When In$_{2}$SnSe$_{4}$ in C2/m is calculated with r²SCAN+rVV10, the unit cell volume (Z = 2) is 377.3 Å³ and the volume per atom is 26.95 Å³.
We ran Tersoff (force field) on Si and found that its volume of the unit cell is 160.3 Å³, its number of atoms in the cell is 8 and its volume per atom is 20.04 Å³.
We ran RPBE on perovskite KZnF$_{3}$ and found that its volume of the unit cell is 73.73 Å³, its number of formula units Z is 1 and its volume per atom is 14.75 Å³.
When NbWCr$_{2}$ in Fm$\bar{3}$m is calculated with optB86b-vdW, the unit-cell volume (Z = 4) is 224.8 Å³ and the volume per atom is 14.05 Å³.
When Na in Im-3m is calculated with DFT (r2SCAN), the cell volume V (2 atoms) is 75.38 Å³.
We ran r²SCAN+rVV10 on In$_{3}$W$_{2}$Te$_{3}$Se$_{4}$ in P$\bar{6}$ and found that its unit-cell volume (24 atoms) is 669.6 Å³ and its volume per atom is 27.90 Å³.
We ran r²SCAN+rVV10 on Ba4PSe2Cl in P2/m and found that its volume of the conventional unit cell is 282.3 Å³ and its number of atoms in the cell is 8.
We ran DFT (r2SCAN) on ZrTi$_{3}$Si$_{2}$Ge$_{2}$ in Pm and found that its unit cell volume (8 atoms) is 129.2 Å³.
We ran DFT (PBEsol) on AgRu in P$\bar{6}$m2 and found that its volume of the unit cell (2 atoms) is 29.82 Å³.
When Pd4Ag3 in R-3m is calculated with DFT (r2SCAN), the volume of the unit cell (hexagonal axes) is 332.0 Å³ and the number of atoms in the cell is 21.
When Mn2NiAuN in P4/mmm is calculated with DFT (r2SCAN), the unit cell volume (5 atoms) is 61.85 Å³.
We ran DFT (PBEsol) on cubic TiC and found that its unit cell volume (8 atoms) is 79.21 Å³.
We ran GFN1-xTB (tight binding) on Sn$_{2}$Si$_{3}$Ge$_{3}$ in Pm and found that its unit-cell volume is 200.7 Å³ and its number of atoms in the cell is 8.
When perovskite KNiF$_{3}$ is calculated with PBE+U, the volume of the conventional unit cell (Z = 1) is 66.34 Å³.
We ran DFT (PBEsol) on MgCdGe$_{2}$P$_{4}$ in I$\bar{4}$ and found that its cell volume V is 352.2 Å³ and its number of atoms in the cell is 16.
We ran DFT (r2SCAN) on rock-salt ScP in Fm$\bar{3}$m and found that its conventional cell volume is 150.4 Å³ and its number of atoms in the cell is 8.
When Ti3Co3GeSi2 in P-6 is calculated with rVV10, the unit cell volume (9 atoms) is 120.2 Å³ and the volume per atom is 13.35 Å³.
When LuOI in P4/nmm is calculated with rev-vdW-DF2, the unit cell volume is 136.4 Å³, the number of atoms in the cell is 6 and the volume per atom is 22.73 Å³.
When AuCuSn$_{2}$ in P$\bar{3}$m1 is calculated with DFT (PBEsol), the volume of the unit cell is 244.8 Å³, the number of formula units Z is 3 and the volume per atom is 20.40 Å³.
When KNa$_{2}$CuO$_{2}$ in I4/mmm is calculated with DFT (r2SCAN), the unit cell volume is 194.3 Å³ and the number of atoms in the cell is 12.
When PdPtBr$_{4}$ in C2/c is calculated with HSE06+D3, the unit cell volume (24 atoms) is 594.5 Å³.
We ran DFT-LDA on In$_{3}$AlGa$_{2}$S$_{3}$Se$_{3}$ in Cm and found that its conventional cell volume (24 atoms) is 583.7 Å³.
We ran SevenNet-0 (machine-learned potential) on BiAlH$_{6}$ in Fm$\bar{3}$m and found that its cell volume V (Z = 4) is 410.4 Å³ and its volume per atom is 12.82 Å³.
When YClF$_{2}$ in Cmcm is calculated with HSE06+D3, the cell volume is 311.0 Å³, the number of atoms in the cell is 16 and the volume per atom is 19.44 Å³.
We ran r²SCAN+U+rVV10 on PbMgMnBr$_{6}$ in P$\bar{3}$1c and found that its cell volume is 530.3 Å³ and its number of formula units Z is 2.
We ran r²SCAN+D3(BJ)-ATM on WNb2Si2 in P4/mbm and found that its conventional cell volume is 151.4 Å³, its number of atoms in the cell is 10 and its volume per atom is 15.14 Å³.
We ran DFT (r2SCAN) on V8C3N2 in C2/m and found that its unit-cell volume is 265.5 Å³ and its number of formula units Z is 2.
We ran r²SCAN+U+rVV10 on MgV2O5 in Cmcm and found that its cell volume V is 400.3 Å³ and its number of formula units Z is 4.
When In2Ga3AlAs3P3 in Cm is calculated with DFT (PBEsol), the cell volume V is 552.6 Å³ and the number of atoms in the cell is 24.
When KLaRuO$_{4}$ in I4mm is calculated with SevenNet-0 (machine-learned potential), the cell volume V is 198.2 Å³ and the number of atoms in the cell is 14.
We ran r²SCAN+rVV10 on CaY$_{2}$Te$_{4}$ in C2/m and found that its volume of the unit cell (Z = 2) is 481.7 Å³.
We ran hybrid DFT (HSE06) on In$_{2}$Ta$_{4}$O$_{11}$ in R$\bar{3}$c and found that its volume of the unit cell (hexagonal axes, Z = 6) is 1284 Å³.